Calculated properties

1. intermetallic WNiRu<sub>3</sub> (Cm, monoclinic): PBEsol unit cell volume 132.8 Å³, number of formula units Z 2, volume per atom 13.28 Å³
2. rutile TaO2 (P42/mnm): r²SCAN unit cell volume (Z = 2) 70.26 Å³
3. Cd<sub>3</sub>S<sub>2</sub>Se (C2/c, monoclinic): r²SCAN cell volume 508.1 Å³, number of formula units Z 4, volume per atom 21.17 Å³
4. intermetallic Mg<sub>2</sub>Pb (Fm-3m, cubic): PBE unit cell volume 331.1 Å³, number of atoms in the cell 12
5. Hg4SeTe2S (Aem2): Stillinger-Weber (force field) volume of the unit cell (32 atoms) 957.4 Å³
6. V6MnCo (Cmmm): HSE06 unit cell volume 577.4 Å³, number of atoms in the cell 48, volume per atom 12.03 Å³
7. titanium indium aluminum nitride (Ti<sub>4</sub>InAlN<sub>2</sub>) (P-3m1, trigonal): r²SCAN volume of the unit cell 218.9 Å³, number of atoms in the cell 16
8. Ac2SeSTe (P3m1): PBEsol unit cell volume (Z = 1) 166.3 Å³, volume per atom 33.27 Å³
9. Sr6CaH12 (R-3): r²SCAN conventional cell volume (hexagonal axes, Z = 3) 1024 Å³, volume per atom 17.97 Å³
10. CoPtSi4 (P4/mmm): PBE unit cell volume 86.79 Å³, number of atoms in the cell 6
11. La3Zn4In2 (C2/m): r²SCAN conventional cell volume (18 atoms) 449.3 Å³, volume per atom 24.96 Å³
12. thortveitite-type In<sub>2</sub>Ge<sub>2</sub>O<sub>7</sub>: r²SCAN conventional cell volume (22 atoms) 285.3 Å³